Calculated properties

C12H11N3O4 (space group P21) / r2SCAN+rVV10 / electron band mass 3.80 m_e
cubic CsPbCl3 (space group Pm-3m) / GLLB-SC / electron band mass 0.31 m_e
PbAc2CoO6 (space group P2_1/c, #14) / r2SCAN+U / electron band mass 0.52 m_e
NaCrPuO6 (space group P2_1/c, #14) / r²SCAN / electron band mass 19.00 m_e
AgCuO2 (space group P6_3/mmc, #194) / r²SCAN / electron band mass 0.84 m_e
ZnCo4O8 (space group C2/m, #12) / r2SCAN+U / electron band mass 6.60 m_e
Pb2MnO2Cl2 (space group C2/m, #12) / r2SCAN+U+rVV10 / electron band mass 0.48 m_e
delafossite AgAlO2 (space group R-3m) / AK13 / electron band mass 0.56 m_e
Cs2Hg2UCl6 (space group C2/m, #12) / r2SCAN+rVV10 / electron band mass 49.00 m_e
CsBrCl6 (space group C2/m, #12) / WC (remark: doubtful) / electron band mass 0.63 m_e
Li5NiCl8 (space group Cmmm, #65) / r2SCAN+U / electron band mass 3.50 m_e
BaSrScBiO6 (space group R3, #146) / AK13 / electron band mass 0.58 m_e
Na4Y3NpSe8 (space group R-3m, #166) / r2SCAN+rVV10 / electron band mass 0.56 m_e
orthorhombic KNbO3, +3% shear deformation between [001] and [100] / WC (remark: doubtful: the cells may differ in a second way, such as a distortion that only some of them made, so their differences needn't come from the stated change) / electron band mass 0.57 m_e
C6H3Cl3 (space group C2/c, #15), (001) plane strained biaxially by -1.6% / rVV10 (remark: doubtful) / electron band mass 2.87 m_e
C17H16N2 (space group I41) / r2SCAN+rVV10 / electron band mass 18.00 m_e
K2Mn3Br8 (space group C2/m, #12) / r2SCAN+U+rVV10 / electron band mass 0.98 m_e
K2Au2Se3S (space group Amm2) / TASK / electron band mass 0.80 m_e
α-CuGaO2 / AM05 / electron band mass 0.47 m_e
Sn2Cl3F (space group C2/m, #12) / r2SCAN+rVV10 / electron band mass 0.69 m_e
KBa2PaS5 (space group Immm, #71) / r2SCAN+rVV10 / electron band mass 4.20 m_e
AuSi6F5 (space group Cmcm, #63) / HSE06+D3(BJ) / electron band mass 0.99 m_e
CsBiCuF6 (space group P1, #1) / r²SCAN / electron band mass 14.00 m_e
ordered ZnTe0.75Se0.25 (space group P-43m, #215) / r²SCAN / electron band mass 0.13 m_e
Na3RhF6 (space group P2_1/c, #14) / r²SCAN / electron band mass 12.00 m_e
SrCaGe2O6 (space group C2/c) / r²SCAN / electron band mass 0.45 m_e
Cd2AsBr (space group I-42d) / PBEsol+D3 / electron band mass 0.07 m_e
NaZn2InTe4 (space group I-42m, #121) / r2SCAN+rVV10 / electron band mass 0.16 m_e
Tl2ZnSnS4 (space group I-42m, #121) / r2SCAN+rVV10 / electron band mass 0.38 m_e
NaCa2Fe2N3 (space group Cc, #9) / r²SCAN / electron band mass 1.31 m_e
Eu(OH)Cl (space group P6_3mc, #186) / r²SCAN / electron band mass 0.44 m_e
Pb7SnTe8 (space group P4/mmm, #123) / PBEsol (remark: doubtful: the gap is so narrow that the bands may be inverted) / electron band mass 0.12 m_e